{"compound": "Co3TmGe", "space_group": "P4/nmm", "method": "DFT-PBE", "unit-cell volume [Å³]": 150.1, "number of atoms in the cell": 10}
{"compound": "Ti2Te3Se3", "space_group": "Pm", "method": "rev-vdW-DF2", "unit-cell volume [Å³]": 193.1, "number of formula units Z": 1}